DFT results

formula; symmetry; method; Fermi-level density of states [per eV per atom]
Y6RuBi2; P-62m; r2SCAN+rVV10; 0.60
AgSnGe2Se4; Fmm2; r2SCAN; 0.31
ScMo3; Immm; r2SCAN; 0.95
Cu4AuZn4; I4/mmm; r2SCAN; 0.28
Mo2Pd3Pt2; C2/m; r2SCAN; 0.69
BiO2; I4/m; r2SCAN; 0.42
Ca2Ni4AlP3; P-4m2; r2SCAN; 0.56
SrRh4P2; P42/mnm; r2SCAN; 0.48
CaRhB4; Cmmm; r2SCAN; 0.12
Fe2HfSb; P63/mmc; r2SCAN; 0.55
Sr2Ag4AuZn3; P-4m2; r2SCAN; 0.43
GdNiAl; P-62m; r2SCAN; 0.62
ScNi6Ga6; Immm; r2SCAN; 0.54
RhSi64; P-43m; r2SCAN; 0.11
TmOsB4; Pbam; r2SCAN; 0.13
Hf3GeB; Cmcm; r2SCAN; 0.49
Ti3Nb3Sn2; Pmm2; r2SCAN; 1.10
Ni2RhGa; P4/mmm; r2SCAN; 0.69
MgPd2Ga2; P4/mbm; r2SCAN; 0.20
Pd8Zn3As2; Cmmm; r2SCAN; 0.24
CaPtAs; I4_1md; r2SCAN; 0.30
FePt15Zn4; P4/mmm; r2SCAN; 0.81
SrCa4Ga2; P21/m; r2SCAN; 0.48
Sc2Ni2Zn; C2/c; r2SCAN; 0.64